r²SCAN-L predicts that Sr4S3Se [P4/mmm, No. 123] (at 0.5 GPa) has a V/N of 27.9 Å³ per atom.

DFT-HSE06 predicts that BaMgCu [P4/nmm, No. 129] has a V/N of 31.4 Å³ per atom.

DFT-r2SCAN predicts that Ta3NbC4 [Cmmm, No. 65] has a V/N of 11.2 Å³ per atom.

r²SCAN+rVV10 predicts that SrY2Al2Ge2Te3 [Cm, No. 8] has a V/N of 28.6 Å³ per atom.

PET-OMAD-S (machine-learned potential) gives Pd5Al [P4/mmm, No. 123] a V/N of 14.3 Å³ per atom.

DFT-r2SCAN predicts that HfZrPd6 [P63/mmc, No. 194] has a V/N of 15.9 Å³ per atom.

r²SCAN+rVV10 predicts that Cr2(NH3)6(NH2)3I3 [P63/mmc, No. 194] has a V/N of 11.4 Å³ per atom.

DFT-r2SCAN gives Zr9Co7In14 [Fm-3m] a V/N of 19.5 Å³ per atom.